DFT results

Calculations on AlMg<sub>3</sub>La<sub>4</sub> [R-3m] with r2SCAN, from the optical spectrum yield a plasma frequency ω<sub>p</sub> of the free electrons of 2.48 eV.

Calculations on Rh2SnSb [Pmc21] with r2SCAN+rVV10, from the optical spectrum yield a plasma frequency ω<sub>p</sub> of the free electrons of 3.50 eV.

Calculations on Sc4SbS2 [C2/m] with r2SCAN+rVV10, from the optical spectrum yield a plasma frequency ω<sub>p</sub> of the free electrons of 2.43 eV.

Calculations on In<sub>2</sub>Au<sub>3</sub>Lu [P-3m1] with r2SCAN, from the optical spectrum yield a plasma frequency ω<sub>p</sub> of the free electrons of 5.75 eV.